Computed values

* C16H11Cl7CoN3 [#2]: r²SCAN+rVV10 convex hull distance ΔE_hull 237 meV atom⁻¹, cohesive energy of the solid 4.86 eV/atom, density 1.94 g/cm³
* SrAg2SnSe2S2 [#5]: r²SCAN+rVV10 convex hull distance ΔE_hull 25 meV atom⁻¹, cohesive energy of the solid 3.75 eV/atom, density 5.36 g/cm³, formation energy with SOC -0.833 eV/atom
* Tl2CdCoF6 [#166]: r²SCAN+U convex hull distance ΔE_hull 0.0 meV atom⁻¹, density 7.42 g/cm³, formation energy with SOC -2.205 eV/atom
* Tl3YbS3 [P21/m]: r²SCAN+rVV10 convex hull distance ΔE_hull 1 meV atom⁻¹, cohesive energy of the solid 3.70 eV/atom, density 7.56 g/cm³, formation energy with SOC -1.013 eV/atom
* CsAuPuSe3 [#63]: r²SCAN+rVV10 convex hull distance ΔE_hull 0.0 meV atom⁻¹, cohesive energy of the solid 4.03 eV/atom, density 7.60 g/cm³, formation energy with SOC -1.301 eV/atom
* CdCrPuO6 [#163]: r²SCAN+U convex hull distance ΔE_hull 218 meV atom⁻¹, density 7.35 g/cm³
* C12H18BrN4O3Re [#2]: r²SCAN+rVV10 convex hull distance ΔE_hull 156 meV atom⁻¹, cohesive energy of the solid 4.70 eV/atom, density 2.30 g/cm³, formation energy with SOC -0.292 eV/atom
* SbI2Cl [#44]: r²SCAN+rVV10 convex hull distance ΔE_hull 39 meV atom⁻¹, cohesive energy of the solid 2.32 eV/atom, density 4.43 g/cm³, formation energy with SOC -0.559 eV/atom
* CaLa2FeO6 [#2]: r²SCAN+U convex hull distance ΔE_hull 93 meV atom⁻¹, density 6.05 g/cm³
* Ac2Pu2O7 [Fd-3m]: r²SCAN+U convex hull distance ΔE_hull 0.0 meV atom⁻¹, density 9.55 g/cm³
* Li2SnF6 [#136]: r²SCAN convex hull distance ΔE_hull 10 meV atom⁻¹, cohesive energy of the solid 4.28 eV/atom, density 4.07 g/cm³, formation energy with SOC -2.978 eV/atom
* CsRb2BP2 [C2/c]: r²SCAN+rVV10 convex hull distance ΔE_hull 1 meV atom⁻¹, cohesive energy of the solid 3.20 eV/atom, density 3.14 g/cm³
* Na6HfF12 [#2]: r²SCAN convex hull distance ΔE_hull 58 meV atom⁻¹, cohesive energy of the solid 4.16 eV/atom, density 3.43 g/cm³, formation energy with SOC -2.931 eV/atom
* C13H12ClN3O4 [#15]: r²SCAN+rVV10 convex hull distance ΔE_hull 426 meV atom⁻¹, cohesive energy of the solid 4.82 eV/atom, density 1.64 g/cm³
* La3Sc5O12 [#230]: r²SCAN convex hull distance ΔE_hull 81 meV atom⁻¹, cohesive energy of the solid 7.06 eV/atom, density 4.86 g/cm³
* SrPaNbO6 [#163]: r²SCAN convex hull distance ΔE_hull 99 meV atom⁻¹, cohesive energy of the solid 6.91 eV/atom, density 5.97 g/cm³, formation energy with SOC -3.411 eV/atom
* NaSrTbCl6 [#163]: r²SCAN+rVV10 (remark: 4f levels left out) convex hull distance ΔE_hull 30 meV atom⁻¹, density 3.13 g/cm³
* SrYBr5 [#11]: r²SCAN+rVV10 convex hull distance ΔE_hull 51 meV atom⁻¹, cohesive energy of the solid 4.16 eV/atom, density 4.29 g/cm³
* Cs3FeS3 [Cmce]: r²SCAN+rVV10 convex hull distance ΔE_hull 0.0 meV atom⁻¹, cohesive energy of the solid 3.58 eV/atom, density 3.93 g/cm³
* CsPmCr2O8 [#164]: r²SCAN (remark: 4f levels left out) convex hull distance ΔE_hull 0.0 meV atom⁻¹, density 3.44 g/cm³
* MgNiGe2O6 [#15]: r²SCAN+U convex hull distance ΔE_hull 54 meV atom⁻¹, density 4.60 g/cm³
* AlP3O9 [#9]: r²SCAN convex hull distance ΔE_hull 12 meV atom⁻¹, cohesive energy of the solid 5.57 eV/atom, density 2.88 g/cm³ [measured: AlP3O9 (tetragonal): density = 2.78 g/cm³]
* C14H22N8O12 [P-1]: r²SCAN+rVV10 convex hull distance ΔE_hull 453 meV atom⁻¹, cohesive energy of the solid 4.40 eV/atom, density 1.64 g/cm³
* SmCoB5O10 [#14]: r²SCAN+U (remark: 4f levels left out) convex hull distance ΔE_hull 0.0 meV atom⁻¹, density 4.56 g/cm³, net magnetic moment excluding 4f moments 3 μB per formula unit